Calculated properties

With r2SCAN+rVV10, we obtain for CuAu (101) on a Hf-terminated SrHfO3 (010) substrate (remark: this method failed a lab check: a work of adhesion's change between two substrates) a W_sep of 1.18 J/m2, an adhesion energy Wad (capped at twice the metal's surface energy) of 1.18 J/m2 and a contact angle θ of 99 degrees.
With r2SCAN+rVV10, we obtain for Fm-3m KCl(110) on C2/c Nb2O5(100) a W_sep of 0.50 J/m2, a minimum interfacial distance of 2.55 Å and an interfacial dipole energy of -1.59 eV.
With r2SCAN+rVV10, we obtain for a film of tetragonal InGaSb2 (100) [zincblende (110)] on cubic BaTe (100) a W_sep of 0.341 J/m2, a minimum interfacial distance of 3.03 Å and an interfacial dipole energy of 0.983 eV.
With r2SCAN+rVV10, we obtain for a film of hexagonal Tb (10-11) on orthorhombic MgB4 (100) (remark: this method failed a lab check: work of separation) a W_sep of 2.73 J/m2.
Calculations on a film of hexagonal Zr (0001) on cubic ZrO2 (111) with r2SCAN+rVV10 (remark: this method failed a lab check: work of separation) yield a W_sep of 2.06 J/m2.
Calculations on a film of hexagonal MoS2 (0001) on hexagonal MoTe2 (0001) with r2SCAN+rVV10 yield a W_sep of 0.33 J/m2, a minimum interfacial distance of 3.64 Å and an interfacial dipole energy of 0.10 eV.
Calculations on a film of orthorhombic CsS (010) on monoclinic Ba2Bi2O5 (10-1) with r2SCAN+rVV10 yield a W_sep of 0.38 J/m2, a minimum interfacial distance of 2.81 Å and an interfacial dipole energy of 0.68 eV.
With r2SCAN+rVV10, we obtain for a film of monoclinic AlNbO4 (001) on cubic CdS (100) a W_sep of 0.50 J/m2, a minimum interfacial distance of 2.38 Å and an interfacial dipole energy of -0.61 eV.
With r2SCAN+rVV10, we obtain for a film of cubic LuMg (100) on tetragonal BaWO4 (001) (remark: this method failed a lab check: work of separation) a W_sep of 0.54 J/m2.
With r2SCAN+rVV10, we obtain for Fddd TiGe2(010) on P4/nmm BaHCl(001) (remark: this method failed a lab check: work of separation) a W_sep of 0.41 J/m2.
With r2SCAN+rVV10, we obtain for a film of rhombohedral Bi2Te2S (0001) on hexagonal MoSe2 (0001) a W_sep of 0.264 J/m2, a minimum interfacial distance of 3.67 Å and an interfacial dipole energy of -0.0140 eV.
With r2SCAN+rVV10, we obtain for P-6m2 MoP(0001) on R-3m Ba3P2O8(0001) (remark: this method failed a lab check: work of separation) a W_sep of 0.613 J/m2.